Simulation summary

formula	symmetry	functional	remark	formation energy per atom [eV atom⁻¹]
Ba<sub>4</sub>H<sub>4</sub>Se<sub>4</sub>I<sub>3</sub>Br	Cm	DFT-LDA	doubtful: it includes the strain energy of another functional's geometry	-1.3
Mn<sub>2</sub>Fe<sub>3</sub>Ge	P6<sub>3</sub>/mmc	PET-OMat-S (machine-learned potential)	-	0.0
ScGa(BO3)2	R-3	DFT (r2SCAN)	-	-2.8
Li2MnSbSe4	P2/m	DFT (r2SCAN)	-	-0.8